Within r²SCAN, orthorhombic AgIn3Ga [Cmce] is found to have a resistivity times mean free path along worst axis of 17.4 ×10⁻¹⁶ Ω m².
Within r²SCAN+rVV10 with HSE06 band edges, a N atom occupying a S lattice site (N_S) in monoclinic HfS3 [P21/m] (2e Wyckoff site, (x, y, z) = (0.62, 0.25, 0.83)) is found to have an emission width at 300 K (hole capture at charge -1) of 0.41 eV.
hexagonal antiperovskite Ba3SbN [P63/mmc] was studied in r²SCAN+rVV10, where its bulk modulus equals 31 GPa.
cubic Cs2PbCdF6 [Fm-3m] was studied in r²SCAN, where its distance to the next valence band equals 1.64 eV.